Computed values

compound	symmetry	functional	remark	result
cubic Zr4C3N	Pm-3m, #221	DFT (PBEsol)	-	conventional cell volume (Z = 1) 100.1 Å³; volume per atom 12.51 Å³
Hg2SiSe4	I-4	r2SCAN+rVV10	-	conventional cell volume 361.6 Å³; number of atoms in the cell 14
hexagonal HfMg2B6	P6/mmm, #191	DFT (r2SCAN)	-	conventional cell volume 87.57 Å³; number of atoms in the cell 9
tetragonal Sn2PbSrO6	I-42m, #121	MACE-MPA-0 (machine-learned potential)	-	conventional cell volume (20 atoms) 276.6 Å³; volume per atom 13.83 Å³
ZnIn4As4S	R3m	DFT (r2SCAN)	-	conventional cell volume (hexagonal axes) 807.2 Å³; number of formula units Z 3; volume per atom 26.91 Å³
tetragonal In2TeS2	I41md, #109	r2SCAN+rVV10	-	conventional cell volume 619.4 Å³; number of formula units Z 4
MgAg4As2	R-3m	DFT (r2SCAN)	-	conventional cell volume (hexagonal axes, 21 atoms) 387.9 Å³
Sc2MoC2N	P-3m1	DFT (r2SCAN)	-	conventional cell volume 67.02 Å³; number of atoms in the cell 6
orthorhombic Sn16O31	Fmm2, #42	DFT (r2SCAN)	-	conventional cell volume (188 atoms) 2322 Å³; volume per atom 12.35 Å³
trigonal Sn2TiS5Se	P3m1, #156	rVV10	-	conventional cell volume 205.9 Å³; number of atoms in the cell 9
rhombohedral Ga2Se2Te	R3m, #160	DFT-LDA	-	conventional cell volume (hexagonal axes, 15 atoms) 337.1 Å³
rhombohedral Au3Y2Ca2	R-3m, #166	PET-MAD-S 1.6 (machine-learned potential)	-	conventional cell volume (hexagonal axes) 552.9 Å³; number of atoms in the cell 21
tetragonal Ga2PSb	I-42d, #122	hybrid DFT (HSE06)	-	conventional cell volume 387.9 Å³; number of atoms in the cell 16; volume per atom 24.24 Å³
orthorhombic KP	P212121, #19	DFT (r2SCAN)	-	conventional cell volume 446.6 Å³; number of atoms in the cell 16
rhombohedral TaLi2AsO6	R-3, #148	DFT (PBE)	-	conventional cell volume (hexagonal axes) 295.9 Å³; number of formula units Z 3
AgIn3As2Te2	P-4m2	HSE06+D3	-	conventional cell volume 237.8 Å³; number of atoms in the cell 8
ScYAl2N4	P2/m	MACE-MPA-0+D3(BJ) (machine-learned potential)	-	conventional cell volume 83.86 Å³; number of formula units Z 1
tetragonal CuCdOS	P4/nmm, #129	hybrid DFT (HSE06)	doubtful: it relaxed to a cell whose proportions differ from the given one's by over 8%	conventional cell volume 143.0 Å³; number of atoms in the cell 8
VWCP	R3m	DFT (r2SCAN)	-	conventional cell volume (hexagonal axes, Z = 3) 145.0 Å³
ζ-Nb2O5	-	SevenNet-0 (machine-learned potential)	-	conventional cell volume 356.4 Å³; number of formula units Z 4; volume per atom 12.73 Å³
rhombohedral PdAu5	R32, #155	EAM (force field)	-	conventional cell volume (hexagonal axes, Z = 3) 299.6 Å³; volume per atom 16.64 Å³
orthorhombic Al6RhNi3	Amm2, #38	MACE-MPA-0 (machine-learned potential)	-	conventional cell volume (20 atoms) 260.3 Å³
tetragonal CuTl2F6	I-4m2, #119	hybrid DFT (HSE06)	-	conventional cell volume (Z = 2) 312.7 Å³
ScHfGe4	Amm2	DFT (r2SCAN)	-	conventional cell volume 216.6 Å³; number of atoms in the cell 12